First-principles data

r2SCAN predicts that Ca2La2O5 (P-1) has a net magnetic moment μ of 0.00 Bohr magnetons per atom.
r2SCAN predicts that Ti7SiN8 (No. 225) (at a temperature of 300 K) has a median MFP of heat-carrying phonons of 77 nm, a median group velocity vg of the heat carriers of 5.3 km/s and a τ_median of heat-conducting phonons of 14 ps.
PBEsol predicts that Ru2PtAl3 (No. 123) (under 5 GPa pressure) has a mean density of states in a window of roughly ±0.2 eV centred on EF of 0.479 states/eV per atom.
r2SCAN predicts that Y3AuS6 (P-1) has a ΔHf of -1.77 eV atom⁻¹.
PBEsol gives Hf2TaMoC4 (No. 139) a bulk modulus B0 of 296 GPa.
r2SCAN gives TaNb2W4Mo (No. 166) a bulk modulus B0 of 260 GPa.
r2SCAN predicts that Cl on S's site next to N on S's site in 2H-WS2 (P63/mmc) has an energy of the lowest-lying structure found with net charge 0 and pair distance 4.44 Å, referenced to the closest pair of 0.28 eV and an energy of the lowest-lying structure found with net charge 0 and pair distance 4.74 Å, referenced to the closest pair of 0.56 eV.
r²SCAN + spin-orbit coupling predicts that CoTiTe2 (No. 64) has a MAE per unit volume of 1.09 MJ/m³, a magnetic anisotropy energy (MAE) of 0.62 meV per magnetic atom and a spin-only magnetisation of 0.13 T.